Calculations on RbTi2OSe2 (space group P4/mmm) with r²SCAN yield an energy above hull of 0.0 meV/atom, a cohesive energy of 4.95 eV/atom, a states at Fermi level of 0.22 per eV per atom, an unenhanced Sommerfeld coefficient of 3.06 mJ/(mol K²) and a density of 4.60 g/cm³.